Simulation summary

- monoclinic Li3USn2S6 in C2/m: DFT-r2SCAN separation of the two highest valence bands in the VBM spin channel 0.01 eV
- cubic Y2O3, point defect B_O: r2SCAN with HSE06 band edges (remark: further charges may be stable) 0–0 transition energy for hole capture starting from charge state +2 3.46 eV, ⟨ħω⟩ (h⁺ capture, initial q = +2) 52 meV, free-to-bound emission peak (radiative hole capture, initial q = +2) 2.46 eV
- orthorhombic BaLu2O4 in Cmcm: DFT-PBEsol (remark: without LO-TO splitting) maximum zone-center phonon frequency (no LO-TO splitting) 590 1/cm
- monoclinic CdNb2O6 in C2/m, (001) plane strained biaxially by -1.2%: DFT-r2SCAN longest center-to-vertex distance in the Cd coordination polyhedron 2.372 Å, strain component in the direction normal to (001) 1.247 %